Formula; Symmetry; Case; Functional; Band gap of the bands used, in HSE06 with spin-orbit coupling, negative for an overlap [eV]
ZnGaAlGeN4; I-4; temperature: 600, bands: hse06, doping: 21; r2SCAN's bands fitted to HSE06's (with spin-orbit coupling); 3.55